Ag2Nb2S5Se (Cm); DFT-PBEsol; density of states within about 0.2 eV of the Fermi energy: 0.082 states/eV per atom
arsenic triselenide (As2Se3) (C2/m), Ta replacing As (6-fold site), 1/12 substitution; DFT (LDA); calculated widest DOS gap near the Fermi level EF: 0.387 eV; calculated E_LUMO − E_HOMO: 0.000 eV; vs expt.: undoped As2Se3 (amorphous): optical gap = 1.8 eV (bulk glass)
IrNiVW (Pmmm); PET-OMat-S (machine-learned potential); Hill shear modulus: 115.1 GPa; VRH-averaged elastic modulus E: 300.7 GPa; ν (Hill average): 0.306; longitudinal wave velocity of the polycrystalline aggregate: 5.269 km s⁻¹; polycrystalline transverse sound velocity: 2.784 km s⁻¹; θD from elastic constants: 388.4 K
ZnSnBi2 (I-42d), -0.75% uniaxial strain along [001]; DFT-PBEsol; density of states within about 0.2 eV of the Fermi energy: 0.104 states/eV per atom; E_strain: 0.170 meV atom⁻¹; σ (uniaxial, tension positive): -0.225 GPa
K2PdTe3O12 (R-3m); DFT-r2SCAN; r2SCAN band gap without spin-orbit coupling: 1.74 eV
MnPdTe4 (C2/m); r2SCAN+rVV10; modulus of rigidity: 21.2 GPa; Young's modulus: 55.3 GPa; transverse contraction ratio: 0.31; crystal density: 7.33 g/cm3; bulk modulus of elasticity: 45.0 GPa; universal anisotropic index: 1.6
titanium nitride (001) on a lithium phosphate (110) substrate; r2SCAN+rVV10 (remark: this method failed a lab check: a work of adhesion's change between two substrates); work of separation W_sep: 0.780 J/m^2; adhesion energy Wad (capped at twice the metal's surface energy): 0.777 J/m^2; angle of contact: 124 °
Mn3Ta2V (P4/mmm); DFT-r2SCAN; interband imaginary permittivity ε″ at 3 eV: 31; interband imaginary permittivity ε″ at 5 eV: 14
LiCdIrH6 (F-43m); N12; wavenumber of the lowest-lying optical phonon at the Brillouin zone centre (negative if imaginary): -291.7 1/cm; average ε∞: 5.150; long-wavelength index of refraction (isotropic average): 2.269; Δn (ne − no): 0.000
Y2O2(CO3) (Cmcm); DFT-r2SCAN; electron Fröhlich coupling constant: 3.28; binding energy of the electron polaron: 225 meV; electron-polaron mass m_pol: 2.3 mₑ; valence-band Fröhlich constant: 4.09; stabilisation energy of the hole polaron: 278 meV; hole-polaron mass m_pol: 4.6 mₑ
Ba2InSn2 (C2/m); DFT-r2SCAN; stiffness coefficient c11: 46.1 GPa; stiffness coefficient c12: 23.5 GPa; stiffness coefficient c13: 13.8 GPa; stiffness coefficient c22: 58.2 GPa; stiffness coefficient c23: 18.6 GPa; stiffness coefficient c33: 71.6 GPa
AlAs5Ga2In2 (I-4m2), (001) biaxial strain, ε = -1.6%; DFT-HSE06; out-of-plane strain normal to (001): 1.503 %
(001) Cu9Sn4Sr surface (I4/mcm), terminated by a half layer of Sr, with 2 Cu beneath; DFT-r2SCAN; work function φ: 3.41 eV
LiAgSe (Fddd); DFT-HSE06; calculated Eg^dir: 2.37 eV; calculated band-gap energy (incl. SOC): 2.35 eV
CuRh4Ti3 (P4/mmm); DFT-r2SCAN; DOS at the Fermi level: 0.65 per eV per atom
HfTiNS (P63mc); DFT-PBEsol; incompressibility: 194 GPa
FeInO3 (Pnma); r2SCAN+U shifted to the HSE06 gap; optical absorption edge at 1 μm⁻¹ (direct transitions only): 3.60 eV; calculated absorption onset relative to the band gap: 0.61 eV; optical absorption edge at 10 μm⁻¹ (direct transitions only): 3.79 eV; direct-transition absorption coefficient α(589 nm): 0.00 per μm; maximum theoretical PV efficiency for a 0.5-micrometer-thick absorber (direct absorption only): 0.8 %
(001) Ge3SnTe4 surface (Pmmm), terminated by a half layer of SnTe, with GeTe beneath; r2SCAN+rVV10; isotropic part of the surface stress tensor (positive for tension): 0.0 N/m
As5Ba2V5 (I4/m), double counting: fixed, bands: pbesol, kelvin: 600; PBEsol+DMFT at 600 K with a fixed double counting; DMFT magnetic-ion character of the band-edge states (lesser of the two edge values, 0 if there is no gap or a broad band defines it): 0.00 %
CuNi5 (P4/mmm), in the Ni5Ag lattice; DFT-r2SCAN; magnetization M: 0.61 μB/atom
AgF8Na2Ti (Cmmm); r2SCAN shifted to the HSE06 gap; refractive index at 589 nm for light polarized along a: 1.74; nb(589 nm): 1.49; index of refraction along c at a wavelength of 589 nm: 1.63
In4NiYb (Cmcm); DFT-r2SCAN; DOS at the Fermi level: 0.46 per eV per atom
FGeO4P (Pnma), conduction-band electrons; HSE06 with spin–orbit coupling; highest power factor normalised by the relaxation time at 300 K: 3.1 ×10¹⁰ W/(m K² s); highest power factor normalised by the relaxation time at 600 K: 8.5 ×10¹⁰ W/(m K² s); highest power factor normalised by the relaxation time at 900 K: 15 ×10¹⁰ W/(m K² s)
HgZn3Se4 (Pmn21); HSE06 with spin–orbit coupling; intrinsic electrical conductivity in the a direction divided by the relaxation time at 900 K: 0.00020 ×10¹⁸ per Ω m s; intrinsic σ/τ along b at 900 K: 0.00019 ×10¹⁸ per Ω m s; relaxation-time-normalized electrical conductivity of the undoped crystal parallel to the c axis at 900 K: 0.00022 ×10¹⁸ per Ω m s